Computed values

- BaFe1.5Ir0.5P2 (space group I4/mmm), random alloy: r2SCAN mean magnitude of m$_s$(Fe) inside atomic spheres 2.28 μB, mean magnitude of m$_s$(Ir) inside atomic spheres 0.11 μB
- Co$_2$MnSi$_{0.5}$Sn$_{0.5}$ (space group Fm-3m), random-alloy phase: r2SCAN mean magnitude of m$_s$(Co) inside atomic spheres 1.05 μB, mean magnitude of m$_s$(Mn) inside atomic spheres 3.19 μB, mean magnitude of m$_s$(Si) inside atomic spheres 0.07 μB, mean magnitude of m$_s$(Sn) inside atomic spheres 0.05 μB
- (Gd$_{0.125}$Y$_{0.875}$)$_2$Ti$_2$O$_7$ (space group Fd-3m), random-alloy phase: r2SCAN mean magnitude of m$_s$(Gd) inside atomic spheres 6.83 μB
- Cu$_2$Hg$_{0.75}$Mn$_{0.25}$GeS$_4$ (space group Pmn2$_1$), random-alloy phase: r2SCAN mean magnitude of m$_s$(Mn) inside atomic spheres 4.19 μB